Y2ScIrIn3Sn2 in Amm2, No. 38
functional: hybrid DFT (HSE06)
unit cell volume (Z = 2): 419.8 Å³

Ba3Cr2O8 in R-3m
functional: DFT-PBEsol
unit cell volume (hexagonal axes, 39 atoms): 593.5 Å³
volume per atom: 15.22 Å³

BaMgGe in Pnma, No. 62
functional: SevenNet-0 (machine-learned potential)
unit cell volume: 354.4 Å³
number of atoms in the cell: 12

sodium indate (NaInO2) in R-3m, No. 166
functional: DFT-PBE
unit cell volume (hexagonal axes, 12 atoms): 154.8 Å³

CaMg2Sb2 in P-3m1, No. 164
functional: DFT-PBEsol
unit cell volume (5 atoms): 138.8 Å³
volume per atom: 27.75 Å³

ScMgInGa in Pmmm
functional: DFT (r2SCAN)
unit cell volume (4 atoms): 79.64 Å³

TiSiC2 in P63mc, No. 186
functional: PET-MAD-S 1.6 (machine-learned potential)
unit cell volume: 93.95 Å³
number of formula units Z: 2

Po3Se4 in C2/c
functional: r2SCAN+rVV10
unit cell volume (Z = 4): 810.6 Å³

CoTiNi2N in P4/mmm, No. 123
functional: DFT (r2SCAN)
remark: doubtful
unit cell volume (Z = 1): 54.05 Å³

strontium (Sr) in Fm-3m, No. 225
functional: rev-vdW-DF2
unit cell volume (4 atoms): 209.3 Å³

LaHfAs2 in R-3m, No. 166
functional: MACE-MPA-0 (machine-learned potential)
unit cell volume (hexagonal axes, 12 atoms): 287.0 Å³

LaYTl2Te3S in Pm, No. 6
functional: PET-MAD-S 1.6 (machine-learned potential)
unit cell volume (8 atoms): 280.7 Å³

Zn6SeO5 in P31m, No. 157
functional: DFT (r2SCAN)
unit cell volume: 158.4 Å³
number of atoms in the cell: 12
volume per atom: 13.20 Å³

ZnTi5N6 in C2/m, No. 12
functional: DFT (r2SCAN)
unit cell volume: 229.0 Å³
number of formula units Z: 2

Ga4Al3Sb4As3 in R3m, No. 160
functional: MACE-MPA-0 (machine-learned potential)
unit cell volume (hexagonal axes, Z = 3): 1133 Å³
volume per atom: 26.97 Å³

RuCuAl2 in P4/mmm, No. 123
functional: SevenNet-l3i5 (machine-learned potential)
unit cell volume: 54.60 Å³
number of atoms in the cell: 4

CuHg4 in Im-3m, No. 229
functional: DFT (r2SCAN)
unit cell volume: 236.4 Å³
number of formula units Z: 2

WCo in Pm-3m, No. 221
functional: DFT (LDA)
remark: not the ground state; doubtful
unit cell volume: 25.20 Å³
number of atoms in the cell: 2
volume per atom: 12.60 Å³

CsRbBr2 in R-3m, No. 166
functional: PET-OMAD-S (machine-learned potential)
unit cell volume (hexagonal axes): 517.8 Å³
number of formula units Z: 3
volume per atom: 43.15 Å³

Hf4CN3 in I4/mmm, No. 139
functional: DFT (r2SCAN)
unit cell volume (16 atoms): 187.5 Å³

SnGe4S4Se in R3m, No. 160
functional: rev-vdW-DF2
unit cell volume (hexagonal axes): 651.1 Å³
number of formula units Z: 3

lutetium tungstate (Lu2W3O12) in Pm, No. 6
functional: DFT (r2SCAN)
unit cell volume (Z = 1): 394.7 Å³

Sr5Ta5O17 in Pnnm, No. 58
functional: DFT (r2SCAN)
unit cell volume: 746.3 Å³
number of atoms in the cell: 54

Li2Pt3B in P4332
functional: DFT (r2SCAN)
unit cell volume: 312.7 Å³
number of formula units Z: 4
volume per atom: 13.03 Å³

BaTaN2 in P21/m, No. 11
functional: r2SCAN+rVV10
unit cell volume: 132.6 Å³
number of atoms in the cell: 8
volume per atom: 16.58 Å³

BaSc2Zr in P-6m2, No. 187
functional: DFT-PBE
unit cell volume (Z = 1): 118.9 Å³

Ta5Nb3N8 in Amm2, No. 38
functional: DFT (r2SCAN)
unit cell volume: 339.8 Å³
number of formula units Z: 2
volume per atom: 10.62 Å³

HfGeTe in P4/nmm
functional: r2SCAN+rVV10
unit cell volume: 137.2 Å³
number of atoms in the cell: 6

silicon diselenide (SiSe2) in Ibam, No. 72
functional: r2SCAN+D3(BJ)
remark: doubtful: it relaxed to a cell whose proportions differ from the given one's by over 8%
unit cell volume: 335.6 Å³
number of formula units Z: 4

Ca2LaRuO6 in P-1, No. 2
functional: DFT-PBEsol
unit cell volume (10 atoms): 136.7 Å³

CsLiHgS2 in I-4m2
functional: r2SCAN+rVV10
unit cell volume (Z = 2): 252.6 Å³
volume per atom: 25.26 Å³

La2Fe2Si2C in C2/m, No. 12
functional: DFT (r2SCAN)
unit cell volume (14 atoms): 256.8 Å³
volume per atom: 18.34 Å³